We ran r2SCAN+rVV10 on orthorhombic BaCaMgP2 [Cmc2_1] (temp. 600 K) and found that its κL along a is 1.9 W/(m·K), its κph ∥ b is 1.1 W/(m·K) and its κL along c is 1.4 W/(m·K).

When trigonal AgO6RuTe [P-31c] (temp. 300 K) is calculated with r²SCAN, the lattice thermal conductivity κL is 5.8 W/(m·K), the monoisotopic lattice thermal conductivity is 5.8 W/(m·K), the lattice thermal conductivity at a grain size of 100 nm is 4.4 W/(m·K), the phonon thermal diffusivity Dph is 2.4 mm²/s, the CV/V is 2.42 MJ/(m³ K) and the heat-capacity-weighted anharmonic phonon linewidth as a percentage of frequency is 1.5.